DFT results

compound	symmetry	theory	atomic volume [Å³ per atom]
Y4AuGaO	No. 63	r2SCAN	22.8